crystal  symmetry  functional  μ$_{p}$ at 600 K from AMSET [cm²/Vs]  p-type PF_max (AMSET, 600 K) [μW/(cm K²)]  S (AMSET, p = 10¹⁹ cm⁻³, T = 600 K) [μV K⁻¹]  figure of merit zT at 600 K and optimal hole doping, using an assumed value of κ$_{l}$  hole mobility μ$_{h}$ at 600 K along the second-highest-mobility axis (AMSET) [cm²/Vs]  inverse hole lifetime due to polar phonons in the impurity-free crystal at 600 K [per ps]
Na$_{3}$CuTe$_{2}$  Pnma, #62  AMSET without the carriers' screening of phonons (r²SCAN's bands fitted to HSE06's, with spin-orbit coupling)  7  9.3  474  0.43  0.0  343.2
CuCd2GaTe4  I-42m  AMSET without the carriers' screening of phonons (r²SCAN's bands fitted to HSE06's, with spin-orbit coupling)  44  17.3  363  0.66  43  69.0